Calculated properties

[PBE] Mo2 S7 Se1 V2 [#156] (remark: another spin order may be lower): magnetic moment = 1.65 μB/formula unit
[r²SCAN] Mg4 Ni1 [#125]: total spin moment = 0.00 μB per formula unit
[r²SCAN] Mg2HfTi2N5 [Immm]: magnetic moment = 0.00 μB per formula unit
[AM05] Ba2 Hf1 Mn1 O6 [#123] (remark: not the ground state): total spin moment per formula unit = 3.0 μB
[r²SCAN] Ba3 Co2 N4 Sr2 [#14]: magnetic moment = 4.00 μB/formula unit
[r²SCAN] KLi2LaF6 [P4/mmm]: total spin moment per formula unit = 0.00 μB
[r²SCAN+rVV10] Cl2 Gd2 Ge1 [#164]: magnetic moment = 0.00 μB/formula unit
[r²SCAN+rVV10] BaMo3Te3 [P63/m]: net magnetic moment = 0.00 μB per formula unit